Formula, Space group, Theory, Result
MnAl₅, Amm2, r²SCAN+rVV10, unit cell volume (Z = 2) 167.9 Å³; volume per atom 13.99 Å³
barium tungstate (BaWO₄), I4₁/amd, r²SCAN, unit cell volume 462.7 Å³; number of formula units Z 4
WNiPt, Imm2, r²SCAN, cell volume V 82.44 Å³; number of formula units Z 2; volume per atom 13.74 Å³
Al₃NAs₂, P3m1, PET-OMat-S (machine-learned potential), volume of the unit cell (6 atoms) 112.6 Å³
C₈H₁₃NO₂, P2₁, r²SCAN+rVV10, unit cell volume (48 atoms) 395.0 Å³; volume per atom 8.230 Å³
NiMnF₆, R-3, r²SCAN, "cell volume V (hexagonal axes, Z = 3) 273.8 Å³"
MgCu₂I₄, I-42m, LDA, unit cell volume 416.5 Å³; number of atoms in the cell 14; volume per atom 29.75 Å³
Ti₃S₄F, P1, r²SCAN+rVV10, volume of the unit cell 1237 Å³; number of formula units Z 9
Hf₃TaS₂Se₆, P2/m, r²SCAN+D3(BJ), volume of the conventional unit cell 283.4 Å³; number of atoms in the cell 12
IrRhGa₈Al₂, I422, PET-OMat-S (machine-learned potential), conventional cell volume (24 atoms) 408.0 Å³; volume per atom 17.00 Å³
LiLuGe, P-62m, r²SCAN, unit-cell volume 171.4 Å³; number of formula units Z 3
LaMn₃AlN₄, I4₁/a, r²SCAN, unit cell volume (Z = 16) 1760 Å³
Ta₂RhPt, Cmmm, TM, unit cell volume 126.1 Å³; number of formula units Z 2
Sn₅S₂SeTe₂, R-3m, TM, unit cell volume (hexagonal axes) 809.8 Å³; number of formula units Z 3
TaCu, Pm-3m, HSE, unit cell volume (2 atoms) 29.79 Å³
Ca2Ni3As, R-3m, vdW-DF2, "volume of the conventional unit cell (hexagonal axes, 18 atoms) 317.5 Å³"
EuZnSn, Immm, MACE-MPA-0 (machine-learned potential), unit cell volume 310.6 Å³; number of formula units Z 4
InB₆N₄P₃, Imm2, PET-OMat-S (machine-learned potential), unit cell volume 266.9 Å³; number of formula units Z 2
RaPtBr3Cl3, Cm, r²SCAN, unit cell volume (16 atoms) 479.5 Å³; volume per atom 29.97 Å³
TiV₃Pd₄Si₄, Pm, SevenNet-l3i5 (machine-learned potential), unit cell volume 172.1 Å³; number of formula units Z 1
NdCoGe₃, I4mm, r²SCAN, unit-cell volume (10 atoms) 181.1 Å³; volume per atom 18.11 Å³
PbCdSn₂Se₄, P2/m, HISS, conventional cell volume 211.8 Å³; number of atoms in the cell 8
MgZr₂Sn, P4/mmm, GGA-PBEsol, volume of the conventional unit cell (4 atoms) 84.22 Å³; volume per atom 21.05 Å³
NbNi5, C2/m, GAM, unit cell volume 143.5 Å³; number of formula units Z 2